{"compound": "ZnTe", "space_group": "F-43m", "system": "Te and Zn on each other's sites, charge: 0", "method": "r²SCAN+rVV10", "antisite pair formation energy (nearby sites) [eV]": 5.56}
{"compound": "hexagonal GaTe", "system": "Ga and Te on each other's sites, charge: 0", "method": "r²SCAN+rVV10", "antisite pair formation energy (nearby sites) [eV]": 3.11}
{"compound": "Sc3RhSi3", "space_group": "Pnma", "system": "Rh and Si on each other's sites, charge: 0", "method": "r²SCAN", "antisite pair formation energy (nearby sites) [eV]": 1.61}
{"compound": "TmNiC2", "space_group": "Amm2", "system": "Ni and Tm on each other's sites, charge: 0", "method": "r²SCAN", "antisite pair formation energy (nearby sites) [eV]": 6.97}
{"compound": "β-V2O5", "system": "O and V on each other's sites, charge: 0", "method": "r²SCAN+rVV10", "remark": "ends as another defect, in which an exchanged atom lies far from the site that it was given", "antisite pair formation energy (nearby sites) [eV]": 5.25}
{"compound": "In2GeS", "space_group": "I-42d", "system": "Ge and In on each other's sites, charge: 0", "method": "r²SCAN+rVV10", "antisite pair formation energy (nearby sites) [eV]": 1.57}
{"compound": "BaAg2", "space_group": "P6/mmm", "system": "Ag and Ba on each other's sites, charge: 0", "method": "r²SCAN", "antisite pair formation energy (nearby sites) [eV]": 3.13}
{"compound": "ordered CdTe0.5Se0.5", "space_group": "P-4m2", "system": "Cd and Te on each other's sites, charge: 0", "method": "r²SCAN+rVV10", "remark": "ends as another defect, in which an exchanged atom lies far from the site that it was given", "antisite pair formation energy (nearby sites) [eV]": 3.55}
{"compound": "CH3CsN2O", "space_group": "P212121", "system": "N and O on each other's sites, charge: 0", "method": "r²SCAN+rVV10", "remark": "ends as another defect, in which an exchanged atom lies far from the site that it was given", "antisite pair formation energy (nearby sites) [eV]": 0.86}
{"compound": "AsSe2", "space_group": "C2", "system": "As and Se on each other's sites, charge: 0", "method": "r²SCAN+rVV10", "antisite pair formation energy (nearby sites) [eV]": 1.10}
{"compound": "Co3Ru", "space_group": "P-6m2", "system": "Co and Ru on each other's sites, charge: 0", "method": "r²SCAN", "antisite pair formation energy (nearby sites) [eV]": 0.00}
{"compound": "WPt9Al2", "space_group": "P4/mmm", "system": "Al and W on each other's sites, charge: 0", "method": "r²SCAN", "antisite pair formation energy (nearby sites) [eV]": -0.03}
{"compound": "ordered Ga0.75Al0.25P", "space_group": "I-42m", "system": "Al and Ga on each other's sites, charge: 0", "method": "r²SCAN", "antisite pair formation energy (nearby sites) [eV]": -0.01}
{"compound": "ScCrC2", "space_group": "P63/mmc", "system": "Cr and Sc on each other's sites, charge: 0", "method": "r²SCAN", "antisite pair formation energy (nearby sites) [eV]": 2.42}
{"compound": "L12 Fe3Ga", "space_group": "Pm-3m", "system": "Fe and Ga on each other's sites, charge: 0", "method": "r²SCAN", "antisite pair formation energy (nearby sites) [eV]": 1.33}
{"compound": "ZrMnSi2", "space_group": "Pbam", "system": "Mn and Si on each other's sites, charge: 0", "method": "r²SCAN", "antisite pair formation energy (nearby sites) [eV]": 2.05}